formula; space group; theory; result
double perovskite Y2CoMnO6; -; HSE06; unit cell volume (20 atoms) 217.6 Å³
iron(II) oxide (FeO); R-3m, No. 166; r2SCAN+U; "unit cell volume (hexagonal axes) 143.4 Å³; number of formula units Z 6; volume per atom 11.95 Å³"
Be3ZnSe4; Amm2, No. 38; PET-OMat-S (machine-learned potential); unit cell volume (Z = 2) 302.3 Å³
WRuIr2Pt; Cm, No. 8; r²SCAN; "unit cell volume 145.4 Å³; number of formula units Z 2"
2H delafossite YCuO2; -; WC; unit cell volume (Z = 2) 121.0 Å³
Pb4SnS2Se3; Cm; PET-OMat-S (machine-learned potential); "unit cell volume 567.6 Å³; number of atoms in the cell 20"
NdBi15SbOSe10; Pm, No. 6; r2SCAN+rVV10; "unit cell volume (28 atoms) 853.2 Å³; volume per atom 30.47 Å³"
RuNiCuGa; F-43m, No. 216; r²SCAN; unit cell volume (16 atoms) 196.9 Å³
zinc azide (Zn(N3)2); C2, No. 5; r²SCAN; "unit cell volume 394.5 Å³; number of atoms in the cell 28"
YbPdSb; F-43m, No. 216; r2SCAN+rVV10; "unit cell volume 279.1 Å³; number of atoms in the cell 12"
TiV2C2; R-3m, No. 166; r²SCAN; "unit cell volume (hexagonal axes) 158.6 Å³; number of atoms in the cell 15; volume per atom 10.57 Å³"
ZrPd3Si2Ge2; Pm, No. 6; PBE; "unit cell volume (8 atoms) 133.9 Å³; volume per atom 16.74 Å³"